First-principles data

With PET-MAD-S 1.6 (machine-learned potential), we obtain for the Ru-Pt compound Ru3Pt in P-6m2 a unit-cell volume (Z = 2) of 111.7 Å³.
Calculations on Be4As2O in I-42d with r²SCAN+rVV10 yield a unit-cell volume of 393.4 Å³ and a number of atoms in the cell of 28.
Calculations on BaLaZr3Ru2SnS in P4/nmm with DFT (r2SCAN) yield a unit-cell volume (18 atoms) of 450.2 Å³.
With PBE+U, we obtain for KMnHfF7 (potassium manganese hafnium fluoride) in Cmcm a unit-cell volume (40 atoms) of 612.0 Å³ and a volume per atom of 15.30 Å³.
Calculations on inverse trirutile Cr2WO6 with r²SCAN+U yield a unit-cell volume (Z = 2) of 187.2 Å³.
Calculations on the Sr-Ca compound Sr3Ca4 in I4/mmm with WC yield a unit-cell volume (14 atoms) of 606.6 Å³ and a volume per atom of 43.33 Å³.
With optB86b-vdW, we obtain for C2OF6 in C2 a unit-cell volume of 218.9 Å³ and a number of formula units Z of 2.
With MACE-MPA-0 (machine-learned potential), we obtain for Sr2TiSnO6 (strontium titanium tin oxide) in P4mm a unit-cell volume of 131.4 Å³ and a number of formula units Z of 1.
With BEEF-vdW, we obtain for In2Te (indium telluride) in Cmcm a unit-cell volume of 420.9 Å³ and a number of formula units Z of 4.
With DFT (PBEsol), we obtain for the Rh-Ir-Al compound RhIrAl2 in Fm-3m a unit-cell volume of 212.0 Å³, a number of formula units Z of 4 and a volume per atom of 13.25 Å³.
Calculations on HfPt in Pmma with DFT (PBEsol) yield a unit-cell volume (4 atoms) of 70.84 Å³ and a volume per atom of 17.71 Å³.
With vdW-DF3-opt2, we obtain for Li2In2SiSe6 in Cc a unit-cell volume (44 atoms) of 1105 Å³.
With r²SCAN+rVV10, we obtain for Hf2Si3Bi2 in Pmmn a unit-cell volume of 305.1 Å³ and a number of atoms in the cell of 14.
Calculations on Zr2NiPdAg2In2 in P-4m2 with DFT (r2SCAN) yield a unit-cell volume of 143.3 Å³, a number of formula units Z of 1 and a volume per atom of 17.91 Å³.
Calculations on TaWO4 (tantalum tungsten oxide) in P-42_1m with DFT (PBEsol) yield a unit-cell volume of 136.9 Å³ and a number of formula units Z of 2.
Calculations on Nb2V2CN3 in Imm2 with DFT (PBEsol) yield a unit-cell volume of 155.2 Å³, a number of formula units Z of 2 and a volume per atom of 9.699 Å³.
With AM05, we obtain for the V-Ir-Ga compound VIrGa in I4mm a unit-cell volume (6 atoms) of 81.30 Å³.
Calculations on ZnAlPSe in R3m with DFT (r2SCAN) yield a unit-cell volume (hexagonal axes) of 257.9 Å³ and a number of atoms in the cell of 12.
With DFT-LDA, we obtain for CaGaAsO in P6_3mc a unit-cell volume (8 atoms) of 145.2 Å³.
With PBEsol+D3(BJ), we obtain for AlN in R3m a unit-cell volume (hexagonal axes) of 310.4 Å³, a number of formula units Z of 15 and a volume per atom of 10.35 Å³.
With DFT (r2SCAN), we obtain for Sr2Ir5Zn12 in R-3m a unit-cell volume (hexagonal axes) of 943.4 Å³ and a number of atoms in the cell of 57.
Calculations on Li2Zn3P2H2 in R-3m with DFT (r2SCAN) yield a unit-cell volume (hexagonal axes) of 455.5 Å³ and a number of atoms in the cell of 27.
Calculations on BiSb3O2Se4 in Cm with DFT (PBEsol) yield a unit-cell volume of 458.4 Å³ and a number of atoms in the cell of 20.
Calculations on HfZrCo2As2 (hafnium zirconium cobalt arsenide) in P-4m2 with revPBE0 yield a unit-cell volume of 96.65 Å³, a number of formula units Z of 1 and a volume per atom of 16.11 Å³.
Calculations on cubic TaN with DFT-LDA yield a unit-cell volume (Z = 4) of 82.84 Å³ and a volume per atom of 10.35 Å³.
With DFT (r2SCAN), we obtain for the Y-Co-Ni compound Y3Co2Ni7 in R-3m a unit-cell volume (hexagonal axes, 36 atoms) of 513.4 Å³ and a volume per atom of 14.26 Å³.
Calculations on wurtzite BeO in P6_3mc with r²SCAN+D3(BJ) yield a unit-cell volume (4 atoms) of 27.21 Å³.
With DFT (r2SCAN), we obtain for RbKBeH4 (rubidium potassium beryllium hydride) in Cmcm a unit-cell volume (28 atoms) of 465.6 Å³ and a volume per atom of 16.63 Å³.
Calculations on the Ni-Pd compound Ni5Pd in P4/mmm with r²SCAN+rVV10 yield a unit-cell volume (6 atoms) of 67.30 Å³.
With DFT (r2SCAN), we obtain for Pt2AgS4 (platinum silver sulfide) in P2/m a unit-cell volume (14 atoms) of 272.5 Å³.
Calculations on Zr3Sb (zirconium antimonide) in Cmcm with DFT (r2SCAN) yield a unit-cell volume (Z = 4) of 367.0 Å³.
With HSE06+D3, we obtain for Ru8PdPt in R3m a unit-cell volume (hexagonal axes, Z = 3) of 393.9 Å³ and a volume per atom of 13.13 Å³.